First-principles data

r2SCAN+rVV10 gives cubic Li(110) on cubic Nb(110) a separation work of 1.93 J/m2, a minimum atom–atom distance between film and substrate of 2.94 angstrom and a V_CPD of -1.48 eV. r2SCAN+rVV10 predicts that Cmcm TiSi2(010) on I4/mmm Ca4As2O(001) (remark: this method failed a lab check: work of separation) has a separation work of 1.14 J/m2. r2SCAN+rVV10 predicts that hexagonal PdTe(10-10) on hexagonal InGaO₃(11-20) (remark: this method failed a lab check: work of separation) has a separation work of 0.51 J/m2. r2SCAN+rVV10 predicts that cubic Fe(100) on orthorhombic BaTiO₃(100) (remark: this method failed a lab check: work of separation) has a separation work of 2.90 J/m2. r2SCAN+rVV10 predicts that cubic Al(100) on orthorhombic KNbO₃(100), coincidence cell 2 (remark: this method failed a lab check: work of separation) has a separation work of 0.613 J/m2. r2SCAN+rVV10 predicts that Pb(111) on Zr-ended Zr2SnC(0001) (211 MAX structure) has an ideal work of separation (W_sep) of 2.89 J/m2, a W_adh (upper limit 2 × metal surface energy) of 0.93 J/m2, a wetting angle θ of 0 ° and an interfacial separation of 2.56 angstrom. r2SCAN+rVV10 predicts that cubic AlSb(110) on tetragonal CdAs₂(110) has a separation work of 0.46 J/m2, a minimum atom–atom distance between film and substrate of 2.71 angstrom and an interface dipole potential step ΔV of 0.17 eV. r2SCAN+rVV10 gives tetragonal In(101) on tetragonal Sr₃Ti₂O₇(001) (remark: this method failed a lab check: work of separation) a separation work of 0.689 J/m2. r2SCAN+rVV10 predicts that P-62m TaN(10-10) on C2/c LuNbO4(110) (remark: this method failed a lab check: work of separation) has a separation work of 2.37 J/m2. r2SCAN+rVV10 gives cubic ZnSe(111)B on rhombohedral Sb₂TeSe₂(0001), coincidence cell 2 a separation work of 0.430 J/m2 and a minimum atom–atom distance between film and substrate of 2.61 angstrom. r2SCAN+rVV10 predicts that F-43m BeS(110) on Im-3 IrP3(110) has a separation work of 0.733 J/m2, a minimum atom–atom distance between film and substrate of 2.11 angstrom and an interface dipole potential step ΔV of -0.301 eV. r2SCAN+rVV10 predicts that cubic AlP(111)A on rhombohedral Ca₂AsI(0001) has a separation work of 0.70 J/m2, a minimum atom–atom distance between film and substrate of 2.69 angstrom and an interface dipole potential step ΔV of 0.31 eV. r2SCAN+rVV10 gives hexagonal Zr₅Si₃(10-10) on tetragonal LaOCl(001) (remark: this method failed a lab check: work of separation) a separation work of 0.933 J/m2. r2SCAN+rVV10 gives hexagonal Pd₂Si(0001) on tetragonal In(101) a separation work of 2.03 J/m2, a minimum atom–atom distance between film and substrate of 2.67 angstrom and a V_CPD of 0.69 eV.